compound	symmetry	method	formation energy [eV/atom]
RbScS2	R3m, no. 160	r2SCAN	-2.01